Computed values

C<sub>4</sub>H<sub>4</sub>GaI<sub>3</sub>N<sub>2</sub> (space group P-1), biaxially strained by -1.2% in the (010) plane | r2SCAN+D3(BJ) | maximum first-shell C–neighbour separation r<sub>max</sub>: 1.083 angstrom